Computed values

Crystal, Space group, Theory, Remark, Result
TaTi2N3, "Immm, No. 71", MS-B86bl, -, unit cell volume (Z = 2) 119.6 Å³; volume per atom 9.970 Å³
HfCe2O6, "Immm, No. 71", MACE-MPA-0 (machine-learned potential), -, unit cell volume 228.2 Å³; number of atoms in the cell 18
HfS2, "P63mc, No. 186", r2SCAN+rVV10, -, unit cell volume 135.8 Å³; number of atoms in the cell 6
elpasolite ScNaRb2F6, -, DFT (LDA), -, unit cell volume (40 atoms) 586.0 Å³
B8P2As2BiSb3, "Pm, No. 6", DFT-PBEsol, -, unit cell volume (Z = 1) 247.6 Å³
AcI2Cl, "Cmcm, No. 63", r2SCAN+rVV10, -, unit cell volume (16 atoms) 622.2 Å³
Cd2YAsSe2, "R3m, No. 160", r2SCAN+rVV10, -, unit cell volume (hexagonal axes) 486.2 Å³; number of formula units Z 3; volume per atom 27.01 Å³
RuCaBaO4, "I4mm, No. 107", DFT-PBEsol, -, unit cell volume 190.1 Å³; number of atoms in the cell 14; volume per atom 13.58 Å³
VN, "P63/mmc, No. 194", r2SCAN+rVV10, -, unit cell volume 34.39 Å³; number of atoms in the cell 4
Ga2PAs, "R-3m, No. 166", PET-OMat-S+D3(BJ) (machine-learned potential), -, "unit cell volume (hexagonal axes, 24 atoms) 524.1 Å³"
Cu2WTe2Se2, Fmm2, DFT-r2SCAN, -, unit cell volume 759.1 Å³; number of atoms in the cell 28; volume per atom 27.11 Å³
Ru3Te5, "C2/c, No. 15", r2SCAN+rVV10, -, unit cell volume (Z = 4) 720.3 Å³
V2MnS6, "C2/m, No. 12", r2SCAN+D3(BJ), doubtful, unit cell volume (Z = 2) 326.0 Å³
PtCu3, Pm-3m, DFT-r2SCAN, -, unit cell volume 50.15 Å³; number of atoms in the cell 4
Pd8Ga, I4/mmm, optPBE-vdW, -, unit cell volume 276.1 Å³; number of atoms in the cell 18
NbTa2P3, "P-6m2, No. 187", DFT-PBE, -, unit cell volume 95.91 Å³; number of formula units Z 1; volume per atom 15.98 Å³